Q: What does rev-vdW-DF2 give for BaPbBiAsF4 [P3m1, no. 156]?
A: The unit-cell volume (8 atoms) is 182.8 Å³.

Q: What does SevenNet-0 (machine-learned potential) give for Ru6Al2GaB6 [C2/m, no. 12] (remark: doubtful: it relaxed to a cell whose proportions differ from the given one's by over 8%)?
A: The unit-cell volume is 318.9 Å³, the number of atoms in the cell is 30 and the volume per atom is 10.63 Å³.

Task: estimate the PBEsol result for IrPtPd2Ge4 [Pm, no. 6].
Answer: cell volume 125.9 Å³ and number of formula units Z 1

Q: What does r2SCAN give for Nd6WO12 [R-3, no. 148]?
A: The cell volume (hexagonal axes) is 866.4 Å³ and the number of atoms in the cell is 57.

Q: What does r2SCAN give for Pr2Mo2C3 [P21/c, no. 14]?
A: The unit-cell volume (28 atoms) is 450.2 Å³.

Task: estimate the PBE result for indium (In) [Pm-3m, no. 221].
Answer: unit cell volume (1 atom) 28.99 Å³

Task: estimate the r2SCAN result for antiperovskite Sc3SnC.
Answer: unit cell volume 93.01 Å³ and number of formula units Z 1

Q: What does r2SCAN give for BaZn4SiP2 [P4/mmm, no. 123]?
A: The unit cell volume is 156.5 Å³, the number of formula units Z is 1 and the volume per atom is 19.56 Å³.